Computed values

r²SCAN predicts that the cesium rubidium scandium fluoride Cs2RbScF6 in No. 87 has a unit cell volume (20 atoms) of 410.8 Å³ and a volume per atom of 20.54 Å³.